First-principles data

formula; space group; system; theory; remark; result
K5CsI6; C2/m; -; HSE; -; "calculated smallest valence-to-conduction band separation at the same k-point 4.96 eV; calculated E_gap with SO coupling 4.62 eV; calculated direct gap E_g,dir with spin-orbit coupling included 4.62 eV"
PbTaSbO6; P-31c; -; HSE; -; "calculated smallest valence-to-conduction band separation at the same k-point 3.00 eV; calculated E_gap with SO coupling 2.95 eV; calculated direct gap E_g,dir with spin-orbit coupling included 2.95 eV"
yttrium fluorocarbonate (Y(CO3)F); P-62m; -; HSE; -; "calculated smallest valence-to-conduction band separation at the same k-point 6.95 eV; calculated E_gap with SO coupling 6.62 eV"
Mn2SrO4; Pmmn; -; HSE; -; calculated smallest valence-to-conduction band separation at the same k-point 3.57 eV
aragonite-type barium carbonate; -; -; GW (G0W0@r2SCAN); -; "calculated smallest valence-to-conduction band separation at the same k-point 7.77 eV; QP weight at the VBM 0.80; spectral weight of the quasiparticle peak at the CBM 0.86; calculated E_gap with SO coupling 7.77 eV; calculated direct gap E_g,dir with spin-orbit coupling included 7.77 eV"
Pt4CuCs7Br8Cl16; Cm; -; HSEsol; -; "calculated smallest valence-to-conduction band separation at the same k-point 1.94 eV; crystal density 4.26 g/cc; E_hull (compound itself excluded from the hull) 31 meV/atom"
NaBeN; Cmce; -; HSE; -; "calculated smallest valence-to-conduction band separation at the same k-point 2.47 eV; calculated E_gap with SO coupling 2.39 eV"
BiAg3Br2Cl6; C2/m; -; HSE; -; calculated smallest valence-to-conduction band separation at the same k-point 0.47 eV
In4SiS4; Pa-3; -; r²SCAN; -; calculated smallest valence-to-conduction band separation at the same k-point 1.95 eV
U2NaRb3S6; C2/m; -; HSE; -; calculated smallest valence-to-conduction band separation at the same k-point 2.43 eV
YLiCs2F6; Fm-3m; -; r²SCAN; -; calculated smallest valence-to-conduction band separation at the same k-point 8.52 eV
Ga4RaO7; P6_3/m; -; HSE; -; calculated smallest valence-to-conduction band separation at the same k-point 4.69 eV
Pm2CeRb3S6; C2/m; -; HSE; 4f levels left out; calculated smallest valence-to-conduction band separation at the same k-point 2.89 eV
MnLiAs; P4/nmm; -; HSE; -; calculated smallest valence-to-conduction band separation at the same k-point 1.92 eV
InMnCsCl4; P2_1/m; -; HSE; -; calculated smallest valence-to-conduction band separation at the same k-point 3.60 eV
NbHPo2; R3m; -; HSE; -; "calculated smallest valence-to-conduction band separation at the same k-point 1.65 eV; calculated E_gap with SO coupling 0.87 eV; calculated direct gap E_g,dir with spin-orbit coupling included 1.18 eV"
FeCe2O5; Pnma; -; r2SCAN+U; -; calculated smallest valence-to-conduction band separation at the same k-point 0.10 eV
scheelite strontium tungstate; -; with r2SCAN cell and atomic positions; G0W0@PBE; -; calculated smallest valence-to-conduction band separation at the same k-point 6.84 eV
Sn2Al7GeSiSb7; P3m1; -; HSE; -; calculated smallest valence-to-conduction band separation at the same k-point 1.01 eV
NpRb2CsF6; C2/m; -; HSE; -; calculated smallest valence-to-conduction band separation at the same k-point 2.09 eV
GeSi3O8; P3221; -; HSE; -; "calculated smallest valence-to-conduction band separation at the same k-point 6.99 eV; crystal density 2.97 g/cc; E_hull (compound itself excluded from the hull) 16 meV/atom"
CdHgTeSe; R3m; -; HSE; -; "calculated smallest valence-to-conduction band separation at the same k-point 0.40 eV; calculated E_gap with SO coupling 0.10 eV; calculated direct gap E_g,dir with spin-orbit coupling included 0.10 eV"
Ag3Tb2CsTe5; Cmcm; -; HSE; 4f levels left out; "calculated smallest valence-to-conduction band separation at the same k-point 1.74 eV; calculated E_gap with SO coupling 1.42 eV; calculated direct gap E_g,dir with spin-orbit coupling included 1.55 eV"
Li5NaCl6; C2/m; -; r²SCAN; -; calculated smallest valence-to-conduction band separation at the same k-point 6.93 eV
Zn2Ra2Sb2O; P6_3/mmc; -; r2SCAN+rVV10; -; "calculated smallest valence-to-conduction band separation at the same k-point 0.81 eV; calculated E_gap with SO coupling 0.61 eV"
KAlC2O6; R-3; -; r²SCAN; -; calculated smallest valence-to-conduction band separation at the same k-point 5.81 eV
C14H14N4S2; P21/c; -; HSE; -; "calculated smallest valence-to-conduction band separation at the same k-point 2.76 eV; calculated E_gap with SO coupling 2.76 eV"
C12H13BN8; P2_1; -; HSE; -; "calculated smallest valence-to-conduction band separation at the same k-point 5.17 eV; calculated E_gap with SO coupling 5.16 eV"